Simulation summary

Calculations on a-Fe–B (71 at.% Fe and 29 at.% B) with DFT (r2SCAN) (remark: a learned potential made the glass) yield a density of 7.18 g/cm³.
Calculations on FLaSe (space group P63/mmc) with DFT (r2SCAN) yield an electron Frohlich coupling of 1.69, an electron polaron binding of 55 meV, an electron polaron mass of 0.62 m_e, a hole Frohlich coupling of 2.31, a hole polaron binding of 76 meV and a hole polaron mass of 1.7 m_e.
Calculations on CrF6Ge2 (space group C2/c) with r2SCAN+U+rVV10 yield an energy above hull of 202 meV/atom and a density of 3.50 g/cm³.
Calculations on Ta2Fe3Ga (space group P63/mmc) with DFT (r2SCAN) yield a volume of 14 Å³ per atom.
With r2SCAN+rVV10, we obtain for C6H12O (space group Pc) a formation energy of -0.3 eV per atom.
With DFT (r2SCAN), we obtain for As2CsKZn2 (space group P-3m1) a volume of 28 Å³ per atom.
With r2SCAN+rVV10, we obtain for PuTe4Tl5 (space group C2/m) a volume of 35 Å³ per atom.
With GW (G0W0 from r2SCAN), we obtain for AlWO4 (space group P21/m) a calculated band gap of 3.1 eV.